We ran PBEsol on CoPt$_3$CuNi$_3$ (No. 5) (remark: doubtful: it relaxed to a cell whose proportions differ from the given one's by over 8%) and found that its unit cell volume is 396.6 Å³ and its number of formula units Z is 4.

When CoNiO$_2$ (No. 166) is calculated with PET-OMat-S (machine-learned potential), the unit cell volume (hexagonal axes, Z = 3) is 115.8 Å³.

We ran PET-OMat-S (machine-learned potential) on Os$_2$FeSn (No. 225) and found that its volume of the unit cell (16 atoms) is 245.1 Å³.

We ran r2SCAN on AcVO$_4$ (No. 62) and found that its unit cell volume is 343.7 Å³, its number of formula units Z is 4 and its volume per atom is 14.32 Å³.

We ran AM05 on B$_4$As$_3$P (No. 215) and found that its volume of the conventional unit cell is 104.5 Å³ and its number of formula units Z is 1.

When Sc$_2$InGaN$_4$ (No. 10) is calculated with PET-OMat-S (machine-learned potential), the unit cell volume is 92.05 Å³ and the number of atoms in the cell is 8.

We ran PET-OMat-S+D3(BJ) (machine-learned potential) on In$_3$GaSe$_4$ (No. 6) and found that its cell volume is 224.1 Å³ and its number of atoms in the cell is 8.

We ran r²SCAN+rVV10 on Zn$_4$BeS$_5$ (No. 119) and found that its unit cell volume is 365.8 Å³ and its number of atoms in the cell is 20.